According to r2SCAN meta-GGA, monoclinic NaPdO(AsO4) (No. 15) has an average net Bader charge per Na atom of 0.89 e, an average net Bader charge per Pd atom of 1.58 e, an average net Bader charge per As atom of 2.78 e and an average net Bader charge per O atom of -1.05 e.
At the PET-OMat-S (machine-learned potential) level, hexagonal TaRhFe intermetallic (No. 194) shows an arithmetic mean of the Voigt and Reuss shear moduli of 98.61 GPa, a polycrystalline Young's modulus (Hill) of 258.6 GPa, a c11 of 395.4 GPa, a c12 of 193.1 GPa, a c13 of 105.5 GPa and a c33 of 454.2 GPa.
According to r2SCAN+U, monoclinic calcium bismuth iron oxide (CaBiFeO5) (No. 14) has a hole mass along the b-axis of 8.7 m₀, an effective hole mass along a direction tilted 12° from the c axis of 8.8 m₀ and a hole effective mass at 12° from the normal to the bc plane of 27 m₀.
According to HSE06 with spin–orbit coupling, monoclinic YSbS3 (No. 11) has an undoped Seebeck coefficient along the best-conducting direction at 900 K of -386 μV/K, a thermopower S at 900 K (undoped, direction of second-highest electrical conductivity) of 782 μV/K and a thermopower S at 900 K (undoped, direction of third-highest electrical conductivity) of 258 μV/K.
At the HSE06 hybrid DFT level, a neutral La-on-Cu antisite in La3Cu (Imm2) (36-atom cell) shows a D(E) averaged from about 0.4 eV below to about 0.4 eV above EF of 0.901 states/eV per atom.
At the HSE06 with spin–orbit coupling level, In0.4375Al0.5625P/AlP0.6875Sb0.3125 on In0.5625Al0.4375P(001) shows a VBO (In0.4375Al0.5625P relative to AlP0.6875Sb0.3125) of -0.601 eV, a calculated bandgap of In0.4375Al0.5625P of 2.086 eV and a calculated bandgap of AlP0.6875Sb0.3125 of 1.438 eV.
According to r2SCAN+rVV10, amorphous Si79Al21 oxide (remark: a learned potential made the glass) has a mass density of 2.32 g/cc.
According to HSE06 with spin–orbit coupling, PtSnTe (Pca21) has a largest principal hole effective mass of 0.42 m₀, a mh* (DOS) of 0.66 m₀ and a 300 K effective density of valence-band states NV of 1.4e+19 per cm³.